Simulation summary

Compound, Symmetry, Theory, Result
ZnGeAs2, P-4m2, PET-OMat-S (machine-learned potential), volume of the unit cell 94.19 Å³; number of formula units Z 1
LiOH, No. 129, DFT-r2SCAN, conventional cell volume (Z = 2) 52.74 Å³
Ca₂IrGaN, No. 123, DFT (LDA), conventional cell volume (5 atoms) 89.30 Å³
Mg₂Al₅In, No. 21, r²SCAN+rVV10+SOC, unit-cell volume 292.6 Å³; number of formula units Z 2; volume per atom 18.28 Å³
La2NiPtSn, Pm, DFT-PBEsol, volume of the conventional unit cell 116.0 Å³; number of formula units Z 1
Ta₃TiRu₄, No. 229, SevenNet-0 (machine-learned potential), cell volume 251.6 Å³; number of atoms in the cell 16
wurtzite-derived MgGeN₂, -, DFT-r2SCAN, volume of the unit cell 187.8 Å³; number of atoms in the cell 16; volume per atom 11.74 Å³
HfCl₄, No. 141, DFT-PBEsol, cell volume 436.1 Å³; number of formula units Z 4
CoHf₂O₅, No. 36, r²SCAN+U, unit-cell volume 428.2 Å³; number of formula units Z 4
HfCoGa, No. 189, DFT-PBEsol, conventional cell volume (9 atoms) 132.0 Å³
anatase TiO₂, No. 141, DFT (LDA), unit cell volume (12 atoms) 132.6 Å³; volume per atom 11.05 Å³
Pt₅AlSi, No. 123, DFT-r2SCAN, unit cell volume (Z = 1) 105.5 Å³
TaMoO₄, No. 109, DFT-PBEsol, cell volume V 271.6 Å³; number of atoms in the cell 24; volume per atom 11.32 Å³
GaAlB₂As₄, No. 25, DFT (LDA), volume of the unit cell 163.3 Å³; number of formula units Z 1; volume per atom 20.41 Å³
Ni3Cu3Si2, Pmm2, DFT-PBEsol, unit cell volume 87.29 Å³; number of formula units Z 1; volume per atom 10.91 Å³
MgBi₂O₆, No. 12, DFT-PBEsol, conventional cell volume 215.9 Å³; number of atoms in the cell 18